* ZnCu2Ti3 (P4/mmm): DFT (r2SCAN) NN Ti–Cu separation 2.63 Å, NN Ti–Zn separation 2.74 Å
* Sn3Ag8 (C2/m): DFT-PBEsol K0 96 GPa
* SnCdK2S4 (I-42m), under biaxial strain of +1.5% in the (110) plane, other dimensions fixed: DFT-PBEsol static relative permittivity 9.6
* Ga2O3 (P63/mmc): DFT (r2SCAN) bulk-to-shear modulus ratio 2.53, vl 7.34 km/s, speed of sound (transverse waves) 3.73 km/s, Debye velocity 4.18 km/s, T_Debye 575 K, minimum phonon thermal conductivity 1.8 W/(m K) [lab value: Ga2O3 (C2/m): Debye temperature = 738 K]
* In5ScSr4 (P4/mmm): DFT (r2SCAN) shear modulus G 20.7 GPa, elastic modulus (E) 52.1 GPa, Poisson ratio 0.26, density 5.23 g/cc, bulk modulus 36.4 GPa, elastic anisotropy index Aᵁ 2.3
* film of Zr(0001) on Sc2O3(110): r2SCAN+rVV10 (remark: this method failed a lab check: a work of adhesion's change between two substrates) W_sep 1.84 J/m^2, min(W_sep, 2γ_metal) 1.84 J/m^2, contact angle θ 93 degrees
* Fe5Rh (Cmmm): DFT (r2SCAN) unscreened free-carrier plasma energy ħω_p 5.08 eV, smallest principal Drude plasma energy ħω_p 4.34 eV, lowest-energy plasmon 8.91 eV, −ε1/ε2 at 633 nm 0.17, solar absorptance of an opaque sample 37 %, T_vis of a 10 nm film 22 %
* ordered Rb2.5Li0.5Bi (P63/mmc): r2SCAN+rVV10 average Bader charge of Rb 0.68 e, average Bader charge of Li 0.83 e, average Bader charge of Bi -2.12 e
* Ni2Cu3Ga (Cmcm): DFT (r2SCAN) 4p-projected electron count per Ga site in the occupied bands 2.7, mean energy of the filled gallium 4p states measured from the Fermi level -4.50 eV
* Zr6CoSb2 (P-62m): DFT (r2SCAN) Fermi-level density of states 0.66 per eV per atom
* Sc2Pt2Al3Si (Cm): DFT (r2SCAN) imaginary part of the dielectric constant due to interband transitions at 3 eV 13, imaginary part of the dielectric constant due to interband transitions at 5 eV 9.0
* CaF2(110) deposited on Sr3BiN(110): r2SCAN+rVV10 W_sep 0.66 J/m^2, shortest interatomic distance across the interface 2.50 Å, dipole potential step across the interface -0.33 eV
* alpha-Zn3(PO4)2 (C2/c): DFT (r2SCAN) √⟨u²⟩ per Cartesian component for Zn at 298 K 0.106 Å, √⟨u²⟩ per Cartesian component for P at 298 K 0.090 Å, √⟨u²⟩ per Cartesian component for O at 298 K 0.115 Å
* ScFeO2Br2 (Pmm2): r2SCAN+U+rVV10 conduction-band effective mass along a 8.4 m_e, electron m* (∥ b) 49 m_e
* YLiKF5 (P21/c), V_{F} defect, 4e site, x = 0.04, y = 0.51, z = 0.82, in the growth limit that most favours the defect: r2SCAN with HSE06 band edges formation energy in the +1 charge state with the Fermi level at the valence band maximum -6.56 eV, formation energy in the 0 charge state with the Fermi level at the valence band maximum 0.81 eV, formation energy in the -1 charge state with the Fermi level at the valence band maximum 9.52 eV
* VCoRhZn (F-43m): DFT (r2SCAN) Fermi-level density of states 0.43 per eV per atom
* CaMnIn5 (P4/mmm): DFT (r2SCAN) μ_0M_s 0.24 T, spin polarization ratio at the Fermi level -7 %
* Ir8Rh (I4/mmm): DFT (r2SCAN) nearest-neighbour Ir–Ir distance 2.70 Å, NN Rh–Ir separation 2.72 Å
* ordered Hf0.25Ti0.75Si (Pmc21): hybrid DFT (HSE06) computed band gap Eg 0.00 eV
* In4Hf3Mg (Pmna): DFT (r2SCAN) NN Hf–In separation 3.02 Å, NN Mg–In separation 3.07 Å
* Ga2Nb3 (P4/mbm): HSE03 computed band gap Eg 0.00 eV
* La6NiIr3 (P21/m): DFT (r2SCAN) La 5d partial density of states at the Fermi level per eV per La atom 0.68, La 4f partial density of states at the Fermi level per eV per La atom 0.065, Ir 5d partial density of states at the Fermi level per eV per Ir atom 0.12, Ni 3d partial density of states at the Fermi level per eV per Ni atom 0.29
* AlCsSe2 (C2/c): DFT-PBEsol polycrystalline transverse sound velocity 1.365 km/s, Debye temperature (elastic) 140.9 K
* Ba3Sb2P (P-62m): r2SCAN+rVV10 nearest-neighbour P–P distance 2.29 Å, nearest-neighbour Sb–Sb distance 2.88 Å, NN Ba–P separation 3.24 Å
* Ag2Pd9Mn (P4/mmm): DFT (r2SCAN) μ_0M_s 0.40 T, spin polarization ratio at the Fermi level -28 %
* InAuLa6 (I4/mmm): DFT (r2SCAN) total DOS at the Fermi energy calculated with SOC 1.05 per eV per atom
* TlPuC2O6 (C2/c): r2SCAN+U mean atomic volume 14.5 A^3/atom
* SnCaAs (P4/nmm): r2SCAN+rVV10 mean atomic volume 26.7 A^3/atom
* Fm-3m ZrN(100) on Amm2 BaTiO3(100): r2SCAN+rVV10 (remark: this method failed a lab check: work of separation) W_sep 1.97 J/m^2
* Be3As2 (I-42d): r2SCAN+rVV10 density 4.01 g/cc, formation energy with respect to competing phases 13 meV/atom, cohesive energy Ec 3.73 eV atom⁻¹
* ScY2Te3 (Immm): r2SCAN+rVV10 total DOS at the Fermi energy calculated with SOC 0.60 per eV per atom
* MgAs2O6 (P-31m): DFT (LDA) mean atomic volume 9.7 A^3/atom